## I41/amd HfSiO4(100) on Pnma SrZnO2(001)
r2SCAN+rVV10 results
work of separation: 2.20 J/m²
shortest distance across: 2.22 Å
interface dipole: 2.72 eV

## tetragonal Sr₂ZnN₂(001) on top of cubic SrTiO₃(100)
r2SCAN+rVV10 results
work of separation: 3.39 J/m²
shortest distance across: 2.03 Å
interface dipole: -3.67 eV

## monoclinic As₂Se₃(010) on top of monoclinic SrSiO₃(111̄)
r2SCAN+rVV10 results
work of separation: 0.286 J/m²
shortest distance across: 2.12 Å
interface dipole: 0.240 eV

## cubic SrO(100) on top of HfO₂(001) (Pbca), fit 2
r2SCAN+rVV10 results
work of separation: 1.48 J/m²
shortest distance across: 2.14 Å
interface dipole: -3.44 eV

## cubic Nb(110) on top of orthorhombic Ti₉Se₂(010)
r2SCAN+rVV10 results
work of separation: 3.08 J/m²
shortest distance across: 2.56 Å
contact potential: 0.607 eV

## In(101) deposited on layered boron nitride-structured BN(0001)
r2SCAN+rVV10 results
remark: this method failed its lab check
work of separation: 0.32 J/m²
work of adhesion (at most twice the metal's surface energy): 0.32 J/m²
contact angle: 112 degrees
experiment: In on BN (hexagonal): work of adhesion 0.115 J/m² (1273 K, liquid metal, wetting angle)

## hexagonal Hf₅Si₃(101̄0) on top of monoclinic Pt₃Si(101̄)
r2SCAN+rVV10 results
work of separation: 4.94 J/m²
shortest distance across: 2.34 Å
contact potential: -1.56 eV

## hexagonal ScAl₃C₃(0001) on top of tetragonal CuInSe₂(101)
r2SCAN+rVV10 results
work of separation: 1.87 J/m²
shortest distance across: 1.93 Å
interface dipole: -2.24 eV

## orthorhombic MgNb₂O₆(100) on top of orthorhombic Ca₂SiO₄(010)
r2SCAN+rVV10 results
work of separation: 1.89 J/m²
shortest distance across: 1.88 Å
interface dipole: 0.07 eV

## hexagonal SrAg₅(101̄0) on top of monoclinic SrGa₄O₇(100)
r2SCAN+rVV10 results
remark: this method failed a lab check: work of separation
work of separation: 2.45 J/m²

## cubic KMgH₃(110) on top of tetragonal CuInS₂(101), fit 2
r2SCAN+rVV10 results
work of separation: 0.939 J/m²
shortest distance across: 1.83 Å
interface dipole: -1.37 eV

## cubic NiSi₂(110) on top of orthorhombic BaAg₂(112)
r2SCAN+rVV10 results
work of separation: 1.55 J/m²
shortest distance across: 2.56 Å
contact potential: 1.76 eV

## monoclinic Ta₂O₅(100) on top of cubic BAs(110)
r2SCAN+rVV10 results
work of separation: 1.29 J/m²
shortest distance across: 1.47 Å
interface dipole: -0.48 eV

## Ir(111) deposited on BaO-ended BaZrO₃(001)
r2SCAN+rVV10 results
remark: this method failed a lab check: a work of adhesion's change between two substrates
work of separation: 0.86 J/m²
work of adhesion (at most twice the metal's surface energy): 0.86 J/m²
contact angle: 135 degrees

## cubic Al(100) on top of cubic Fe₃Si(100), fit 2
r2SCAN+rVV10 results
work of separation: 4.45 J/m²
shortest distance across: 2.52 Å
contact potential: 0.00115 eV

## orthorhombic PtSi(100) on top of cubic Ti₃AlC(100)
r2SCAN+rVV10 results
work of separation: 3.22 J/m²
shortest distance across: 1.85 Å
contact potential: 0.730 eV

## cubic TbAs(100) on top of cubic Ni₃Si(111)
r2SCAN+rVV10 results
work of separation: 2.25 J/m²
shortest distance across: 2.36 Å
contact potential: -1.20 eV

## Cmcm NiB(010) on P42/mnm GeO2(100)
r2SCAN+rVV10 results
remark: this method failed a lab check: work of separation
work of separation: 0.686 J/m²

## hexagonal Nb₂GaC(0001) on top of cubic TiC(100)
r2SCAN+rVV10 results
work of separation: 4.28 J/m²
shortest distance across: 2.23 Å
contact potential: 0.226 eV

## monoclinic Ba₂TiO₄(010) on top of hexagonal ZnO(101̄0)
r2SCAN+rVV10 results
work of separation: 1.16 J/m²
shortest distance across: 1.95 Å
interface dipole: -1.42 eV

## P21212 Pd7Se4(010) on Fm-3m Cu(100)
r2SCAN+rVV10 results
work of separation: 2.64 J/m²
shortest distance across: 2.43 Å
contact potential: 0.302 eV

## Nb(110) deposited on ZrN(110)
r2SCAN+rVV10 results
work of separation: 3.79 J/m²
work of adhesion (at most twice the metal's surface energy): 3.79 J/m²
contact angle: 58 degrees
spacing: 2.33 Å

## Cmc21 Ge2ON2(110) on R-3m Bi2Te3(0001)
r2SCAN+rVV10 results
work of separation: 0.50 J/m²
shortest distance across: 2.70 Å
interface dipole: 1.34 eV

## rhombohedral CaSnF₆(011̄2) on top of cubic ZnS(110)
r2SCAN+rVV10 results
work of separation: 0.469 J/m²
shortest distance across: 2.11 Å
interface dipole: -0.767 eV